Computed values

Cr₂F₂OSe₂Sr₂ (I4/mmm) by DFT-r2SCAN => ρ_calc 5.18 g cm⁻³
monolayer MoTeS stacked on monolayer PdS₂ by r²SCAN+rVV10 with HSE06 band edges => CBM of MoTeS relative to PdS₂ -0.691 eV